Computed values

Crystal & Symmetry & Method & Conventional cell volume (10 atoms) [Å³] & Volume per atom [Å³] \\
\hline
Fe$_{3}$CoPtNi$_{5}$ & Pm, #6 & GGA-PBEsol & 112.2 & 11.22 \\